formula; symmetry; theory; result
tetragonal MnSbO4; I41md; r2SCAN+U; "energy above hull 13 meV/atom; density 6.08 g/cm³; formation energy with spin-orbit coupling -1.810 eV/atom"
Cu2CdGeTe2Se2; C2; r2SCAN+rVV10; "energy above hull 21 meV/atom; cohesive energy 3.30 eV/atom; density 5.93 g/cm³; formation energy with spin-orbit coupling -0.286 eV/atom"